Calculated properties

| Crystal | Symmetry | Theory | Heat of formation [eV/atom] |
|---|---|---|---|
| monoclinic Ca3Zn4Al2 | C2/m | r²SCAN | -0.31 |